Nb4AlC2S [No. 187] by DFT (r2SCAN) => modulus of rigidity 118 GPa, E 294 GPa, Poisson coefficient 0.24, volumetric mass density 6.65 g/cm3, bulk modulus B 188 GPa, universal anisotropy factor AU 0.28
Sc4GeSe3 [I4/mmm] by DFT (r2SCAN) => axial strain εa (%) at a volume strain of 1% 0.31, percent change in lattice parameter c per 1% change in volume 0.38
MnIn2Se2S2 [R3m] by r²SCAN+rVV10 => volume per atom 24.8 Å³ per atom
PdNi2Ge2Si [P4mm] by vdW-DF-cx => volume per atom 14.0 Å³ per atom
CaLaCrO4F3 [No. 9] by DFT (r2SCAN) => net magnetization 0.00 μB per atom
RbCoCrF6 [C2/m] by r²SCAN+U shifted to the HSE06 gap => direct absorption edge (α = 1 μm⁻¹) 3.94 eV, theoretical absorption onset relative to the band gap 0.20 eV, direct absorption edge (α = 10 μm⁻¹) 7.18 eV, direct absorption coefficient at 589 nm 0.00 per μm, ideal solar conversion efficiency of a 0.5 micron thick PV cell without phonon-assisted absorption 0.1 %
AgCdGaTe3 [Cc] by DFT (r2SCAN) => bulk modulus 43 GPa
La2MgP2 [No. 127] by DFT (r2SCAN) => main component Vzz of the EFG tensor at La -11.5 ×10²¹ V/m², (Vxx − Vyy)/Vzz at the La site 0.19, absolute value of eQV_zz/h at the lanthanum nucleus 57.2 MHz, highest ν_NQR(La) 12.2 MHz, main component Vzz of the EFG tensor at Mg -1.01 ×10²¹ V/m², (Vxx − Vyy)/Vzz at the Mg site 0.00
U4Pt11Ga20 [No. 12] by DFT (r2SCAN) => theoretical energy gap 0.00 eV
Ni5Zn6 [No. 71] by DFT (r2SCAN) => absorptive part of the interband relative permittivity at 3 eV 7.5, absorptive part of the interband relative permittivity at 5 eV 6.6
(311) Sc6Al2N surface [No. 225] by DFT (r2SCAN) => specific surface energy 1.55 J m-2
NbTe2 [No. 187], nanosheet, 2-layer-thick film by v2-sregTM => workfunction 5.25 eV
CaCrMnP2 [No. 119], +3% (100) biaxial strain by SCAN+rVV10 => net magnetization 0.78 μB per atom
Ca2MgRhO6 [No. 12] by DFT (r2SCAN) => elastic modulus c11 248 GPa, elastic modulus c12 76.8 GPa, elastic modulus c13 112 GPa, elastic modulus c22 242 GPa, elastic modulus c23 93.8 GPa, elastic modulus c33 245 GPa
Mo2BC [No. 63] by DFT (r2SCAN) => bulk modulus 333 GPa
(11-20) LaAgSeTe surface [No. 166], slab thickness = 11.8 Å by mBEEF (remark: doubtful: it includes the strain energy of another functional's geometry) => specific surface energy 0.37 J m-2